First-principles data

We ran PET-OMat-S (machine-learned potential) on Sc₂GaBAl₄N₈ in I4̄m2, tetragonal and found that its conventional cell volume is 356.3 Å³ and its number of atoms in the cell is 32. When La₂Si₂O₇ in C2/m, monoclinic is calculated with DFT-r2SCAN, the volume of the unit cell (22 atoms) is 322.9 Å³ and the volume per atom is 14.68 Å³. We ran DFT (LDA) on TiO₂-II in Pbcn, orthorhombic and found that its unit cell volume (12 atoms) is 119.1 Å³. When vacancy-ordered double perovskite Cs2SnCl6 in Fm-3m is calculated with r²SCAN+SOC, the volume of the conventional unit cell (Z = 4) is 1152 Å³. When BiSb₇Te₃Se₃ in Cm, monoclinic is calculated with PET-OMAD-S+D3(BJ) (machine-learned potential), the volume of the conventional unit cell is 778.8 Å³ and the number of atoms in the cell is 28. When RbMgP in P4/nmm, tetragonal is calculated with PET-MAD-S 1.6 (machine-learned potential), the volume of the conventional unit cell (Z = 2) is 160.5 Å³. We ran DFT-r2SCAN on Rb₂K₂Mg₄BiSb₃ in I4mm, tetragonal and found that its volume of the unit cell (Z = 2) is 805.9 Å³ and its volume per atom is 33.58 Å³. We ran rev-vdW-DF2 on CIF₃ in Cmc2₁, orthorhombic (remark: doubtful: two programs disagree under rev-vdW-DF2) and found that its cell volume V is 391.5 Å³, its number of atoms in the cell is 20 and its volume per atom is 19.58 Å³. When BaCO₃ in R3m, rhombohedral is calculated with DFT-PBEsol, the cell volume V (hexagonal axes, Z = 3) is 221.2 Å³. We ran DFT-r2SCAN on In3GaN4 in Pm and found that its unit-cell volume is 116.1 Å³ and its number of formula units Z is 1. When ScBN2 in P3m1 is calculated with DFT-PBEsol, the unit cell volume is 39.80 Å³ and the number of atoms in the cell is 4. When BaBS₃ in P2₁/c, monoclinic is calculated with r²SCAN+rVV10, the cell volume V is 550.8 Å³ and the number of formula units Z is 4.